| formula | theory | result |
|---|---|---|
| Pnma PtSi(100) on Fm-3m ZrO2(111) | r²SCAN+rVV10 | shortest nearest-neighbour distance across the interface 1.68 angstrom; interface dipole (ID) 0.90 eV |
| tetragonal CdSnAs2 (110) covered by tetragonal FeNi (100) | r²SCAN+rVV10 | shortest nearest-neighbour distance across the interface 2.33 angstrom; interface dipole (ID) -0.0681 eV |
| wurtz-stannite AgCd2GaS4 (100) covered by cubic TiN (100) | r²SCAN+rVV10 | shortest nearest-neighbour distance across the interface 2.48 angstrom; interface dipole (ID) -2.35 eV |
| Fm-3m Ag(111) on P-3m1 ZrS2(0001) | r²SCAN+rVV10 | shortest nearest-neighbour distance across the interface 2.62 angstrom; interface dipole (ID) -0.71 eV |
| P63/mmc AuSn(10-11) on P-3m1 MgCl2(0001) | r²SCAN+rVV10 | shortest nearest-neighbour distance across the interface 3.05 angstrom; interface dipole (ID) 0.419 eV |
| tetragonal InGaAs2 (112) [zincblende (110)] covered by cubic MgAl2O4 (100), lattice match 4 | r²SCAN+rVV10 | shortest nearest-neighbour distance across the interface 1.91 angstrom |
| orthorhombic Ca3VN3 (100) covered by fcc Th (100) | r²SCAN+rVV10 | shortest nearest-neighbour distance across the interface 2.29 angstrom; interface dipole (ID) 1.85 eV |
| Pm-3m PaIr3(100) on C2/m Al2O3(100) | r²SCAN+rVV10 | shortest nearest-neighbour distance across the interface 2.42 angstrom; interface dipole (ID) 1.39 eV |
| cubic SiGe (110) covered by rhombohedral Ti5Al2C3 (0001) | r²SCAN+rVV10 | shortest nearest-neighbour distance across the interface 2.46 angstrom; interface dipole (ID) -0.01 eV |
| zircon-type ZrSiO4 (100) covered by cubic RuAl (110) | r²SCAN+rVV10 | shortest nearest-neighbour distance across the interface 1.85 angstrom; interface dipole (ID) 0.36 eV |
| tetragonal Ba2ZnN2 (110) covered by orthorhombic Ti9Se2 (100) | r²SCAN+rVV10 | shortest nearest-neighbour distance across the interface 1.83 angstrom; interface dipole (ID) 1.75 eV |
| tetragonal NdOBr (001) covered by hexagonal V2AlC (0001) | r²SCAN+rVV10 | shortest nearest-neighbour distance across the interface 2.52 angstrom; interface dipole (ID) 1.16 eV |